When orthorhombic MgHF (No. 31) is calculated with PET-MAD-S 1.6 (machine-learned potential), the volume of the conventional unit cell is 63.33 Å³ and the number of atoms in the cell is 6.
When monoclinic SrSnGeSe4 (No. 9) is calculated with r2SCAN+rVV10, the volume of the conventional unit cell is 772.5 Å³ and the number of formula units Z is 4.
We ran rev-vdW-DF2 on orthorhombic Li5PSe4Cl2 (No. 38) and found that its volume of the conventional unit cell is 491.5 Å³ and its number of formula units Z is 2.
We ran r2SCAN meta-GGA on cubic GdFePd6 (No. 225) and found that its volume of the conventional unit cell is 508.8 Å³, its number of atoms in the cell is 32 and its volume per atom is 15.90 Å³.
When tetragonal cadmium oxide (CdO) (No. 87) is calculated with mBEEF, the volume of the conventional unit cell (Z = 8) is 317.5 Å³ and the volume per atom is 19.84 Å³.
When rhombohedral AuScO2 (No. 166) is calculated with OFR2, the volume of the conventional unit cell (hexagonal axes, Z = 3) is 164.1 Å³ and the volume per atom is 13.67 Å³.
When triclinic Sc3Sn4B (No. 2) is calculated with r2SCAN meta-GGA, the volume of the conventional unit cell is 683.5 Å³ and the number of formula units Z is 4.
When hexagonal CdZn5 (No. 189) is calculated with BEEF-vdW, the volume of the conventional unit cell (Z = 1) is 103.2 Å³.
We ran PET-OMAD-S (machine-learned potential) on tetragonal Mg2CdO3 (No. 139) and found that its volume of the conventional unit cell (Z = 2) is 130.4 Å³ and its volume per atom is 10.86 Å³.
We ran MACE-MPA-0 (machine-learned potential) on monoclinic Pd3PtGe2Si2 (No. 6) and found that its volume of the conventional unit cell (Z = 1) is 125.3 Å³ and its volume per atom is 15.66 Å³.
We ran MEAM (force field) on monoclinic PtCu5 (No. 10) and found that its volume of the conventional unit cell (Z = 1) is 74.92 Å³.
We ran r2SCAN meta-GGA on rhombohedral Sc6Mg3O (No. 166) and found that its volume of the conventional unit cell (hexagonal axes, Z = 6) is 1283 Å³.